DFT results

- Nb5Rh4B6 [Cc]: r2SCAN formation enthalpy -0.7 eV per atom
- CaMgGa2Al2 [P-3m1]: r2SCAN Mg quadrupolar coupling constant CQ (absolute value) 0.623 MHz, highest ν_NQR(Mg) 0.187 MHz, Vzz at the Ga nucleus 5.13 ×10²¹ V/m², Ga-site field-gradient asymmetry parameter 0.00, Ga quadrupolar coupling constant CQ (absolute value) 21.2 MHz, highest ν_NQR(Ga) 10.6 MHz
- FeCo3Ni3 [I4mm], (107)-oriented surface: r2SCAN E_surf 2.3 J m⁻²
- InGaP2(100) [zincblende (110)] deposited on AlInP2(112) [zincblende (110)], fit 4: HSE06 (remark: not checked against measurements) band offset VBM(InGaP2) − VBM(AlInP2) 0.26 eV, band offset CBM(InGaP2) − CBM(AlInP2) -0.13 eV
- LiBaBS3 [P2_1/c]: r2SCAN effective mass of holes in the b direction 0.78 m_0, hole effective mass at 15° from the c* axis 0.93 m_0, effective mass of holes at 15° to the a-axis 6.4 m_0
- Li2AgPb [F-43m]: PBEsol+SOC transition temperature Tc calculated with μ* set to 0.10 0.78 K, transition temperature Tc calculated with μ* set to 0.16 0.22 K
- RuCo5Ni [R3m]: r2SCAN density of electronic states g(E) within roughly 0.2 eV on either side of the Fermi level 0.920 states/eV per atom, spin polarization near EF -45.51 %, largest on-site spin moment 1.995 μB
- Ti2VO4 [Fdd2], start: r²SCAN+U: spin-polarised G0W0 from r2SCAN+U (with PBEsol+U's spin-orbit coupling added) CBM spin splitting (G0W0+SOC, r²SCAN+U starting point) 0.50 eV, SOC-corrected offset of the lowest empty d level above the CBM in one-shot GW starting from r2SCAN+U 0.00 eV